Simulation summary

We ran anisotropic Eliashberg theory in r²SCAN on Al₂Zr₅C₃ (R3̄m, no. 166) and found that its superconducting temperature by anisotropic Eliashberg theory in r2SCAN is 0.7 K.